Computed values

Sc4MgIr2Ga (R-3m, No. 166); DFT-r2SCAN; Ga 4p orbital occupancy per atom 2.7; occupied Ga 4p band center relative to the Fermi level -2.54 eV
BaCuIn (Pnma); DFT-r2SCAN; Ba 5p orbital occupancy per atom 5.9; occupied Ba 5p band center relative to the Fermi level -14.10 eV; Cu 3d orbital occupancy per atom 9.8; occupied Cu 3d band center relative to the Fermi level -2.99 eV; In 5s orbital occupancy per atom 1.5; occupied In 5s band center relative to the Fermi level -5.44 eV
Ca2AuN (R-3m); DFT-r2SCAN; Au 5d orbital occupancy per atom 9.9; occupied Au 5d band center relative to the valence band maximum -3.20 eV; N 2p orbital occupancy per atom 4.8; occupied N 2p band center relative to the valence band maximum -0.37 eV
Ca5In2Si2 (Cmce, No. 64); DFT-r2SCAN; In 5s orbital occupancy per atom 1.6; occupied In 5s band center relative to the Fermi level -5.01 eV; In 5p orbital occupancy per atom 2.7; occupied In 5p band center relative to the Fermi level -0.97 eV; Si 3p orbital occupancy per atom 4.0; occupied Si 3p band center relative to the Fermi level -1.61 eV